DFT results

SCAN+rVV10 gives AuCoS2 in R-3m a cell volume per atom of 17 Å³/atom.

HSE06, on the structure from r2SCAN, of the electrons alone, at long wavelengths gives Cd2Sb2O7 in Fd-3m a refractive index n (HSE06) of 1.996 and a HSE06 birefringence of 0.000.

r²SCAN predicts that Ti7Pd in I4/mmm has a V_zz at the Pd nucleus of 0.62 ×10²¹ V/m², an asymmetry parameter η of the Pd EFG tensor of 0.00, a magnitude of the Pd quadrupole coupling constant of 9.82 MHz and a highest ν_NQR(Pd) of 2.95 MHz.

r²SCAN predicts that CaHf4Se8 in R-3m has a mass density of 6.80 g cm⁻³, an E_compound − E_competing phases of -1 meV per atom, an E_coh of 5.31 eV atom⁻¹ and a total density of states (TDOS) at E_F of 0.32 per eV per atom.

r²SCAN predicts that Pr2Sn2O7 in Fd-3m has a one-dimensional r.m.s. amplitude of vibration of praseodymium atoms at 298 K of 0.072 angstrom, a one-dimensional r.m.s. amplitude of vibration of tin atoms at 298 K of 0.053 angstrom and a one-dimensional r.m.s. amplitude of vibration of oxygen atoms at 298 K of 0.074 angstrom.

r2SCAN shifted to the HSE06 gap gives Sr3Th3NpN8 in R-3m a computed absorption threshold measured from the band-gap energy of 0.29 eV, a direct absorption onset at α = 10 μm⁻¹ of 3.10 eV, an α at 589 nm (direct transitions only) of 0.00 per μm and a limiting efficiency of a 0.5-micrometre-thick solar cell based on the direct absorption spectrum of 9.3 %.

r²SCAN predicts that DyMgSn in I4/mmm has a % change in a per 1% change in cell volume of 0.33 and a % change in c per 1% change in cell volume of 0.35.

r²SCAN gives NbAlB4 in P6/mmm a d_NN(B–B) of 1.73 angstrom, a minimum aluminum–boron bond distance d_min of 2.37 angstrom and a minimum niobium–boron bond distance d_min of 2.49 angstrom.

r²SCAN gives Ca2ZrS4 in Pbam an E above hull of 23 meV per atom, an E_coh of 5.25 eV atom⁻¹ and a mass density of 3.11 g cm⁻³.

HSE predicts that Y2In in P63/mmc (+2.4% uniaxial strain along [1-100]) has an electronic DOS in a window of about ±0.2 eV centered on the Fermi energy of 1.021 states/eV per atom, a strain energy of 2.111 meV per atom and a uniaxial stress σ (positive in tension) of 0.970 GPa.

r2SCAN+rVV10 gives a Rh(111)/ZrN(001) stack a work of separation (WoS) of 3.78 J/m^2, a work of adhesion (capped at twice the metal surface energy) of 3.78 J/m^2, a Young's contact angle of 65.4 degrees and an interfacial distance of 2.37 angstrom.

r2SCAN shifted to the HSE06 gap gives TiO(SO4) in C2/c a refractive index n at 31° from [100] (λ = 589 nm) of 1.87, a b-axis refractive index at 589 nm of 1.99 and a n (λ = 589 nm, E at 31° to c) of 2.10.

r²SCAN gives NbAgZn2 in P4/mmm a computed bandgap energy of 0.0 eV.

r2SCAN+rVV10 gives K3Sc2PaTe6 in C2/m a scandium 3d density of states at the Fermi energy per eV per scandium atom of 1.46, a protactinium 6d density of states at the Fermi energy per eV per protactinium atom of 0.67, a protactinium 5f density of states at the Fermi energy per eV per protactinium atom of 2.23, a tellurium 5s density of states at the Fermi energy per eV per tellurium atom of 0.004 and a tellurium 5p density of states at the Fermi energy per eV per tellurium atom of 0.048.

r2SCAN+rVV10 predicts that HgGeSe in P21/m has a K_0 of 29 GPa.

r2SCAN-L gives Sr2PtCu in P63/mmc an electronic DOS in a window of about ±0.2 eV centered on the Fermi energy of 0.692 states/eV per atom.

r2SCAN+rVV10 predicts that P63/mmc Mg(0001) on R-3m KYS2(10-14), lattice match 3 (remark: this method failed a lab check: work of separation) has a work of interfacial separation of 0.447 J/m^2.

r²SCAN gives Ca3Rh(CN)3 in P63/m a mean Bader effective charge Q_B of Ca of 1.53 e, a mean Bader effective charge Q_B of Rh of -0.33 e, a mean Bader effective charge Q_B of C of 0.23 e and a mean Bader effective charge Q_B of N of -1.66 e.

r²SCAN predicts that RhIrPt14 in Amm2 has a density of states at the Fermi level of 1.58 per eV per atom.

r2SCAN+rVV10 gives In6SnBr8 in R-3 an E above hull of 60 meV per atom, an E_coh of 2.79 eV atom⁻¹, a mass density of 4.60 g cm⁻³ and a formation energy with SOC of -0.697 eV atom⁻¹.

r2SCAN+rVV10 predicts that the 119Sn Mössbauer spectrum of cubic CsSnBr3 in Pm-3m has a Sn Mössbauer isomer shift with respect to CaSnO3 or SnO2 of 4.00 mm/s and a tin quadrupole splitting Δ of 0.00 mm/s.

r²SCAN predicts that YbZrSi2O7 in C2 has a computed lowest direct bandgap of 0.54 eV and a computed band gap including spin-orbit coupling of 0.26 eV.

Experimentally, Na2ZnSn2S6 (Fdd2) has a band gap of 2.71 eV (orthorhombic). HSEsol predicts that Na2ZnSn2S6 in Fdd2 has a computed bandgap energy of 2.8 eV.

PET-OMat-S (machine-learned potential) gives Ag2CdSiSeTe3 in Cm (-1.2% biaxial strain in the (100) plane) a frequency of the lowest Γ-point optical mode (negative values denote imaginary frequencies) of 27.18 cm⁻¹.